C10H8N6Se2Zn in Cmce, S_N center, Wyckoff position 8f (0, 0.1, 0.86)
functional: r²SCAN+rVV10 with HSE06 band edges
0–0 transition energy for hole capture starting from charge state 0: 1.51 eV
structural relaxation energy after a defect of charge 0 captures a hole: 1.01 eV
mean phonon energy ħω for hole capture at q = 0: 47 meV
classical barrier height E_b for nonradiative h⁺ capture at q = 0: 0.06 eV

monoclinic barium orthotitanate, Ti_i center
functional: HSE
ZPL energy for electron capture by the +4 charge state: 3.51 eV
relaxation energy for electron capture in charge state +4: 1.10 eV
mean phonon energy ħω for electron capture at q = +4: 70 meV
Huang–Rhys factor S (lower bound, electron capture, q = +4): 15.7
classical ΔE_b for nonradiative electron capture at charge +4: 1.32 eV
luminescence band maximum for radiative capture of an electron by the defect with charge +4: 2.41 eV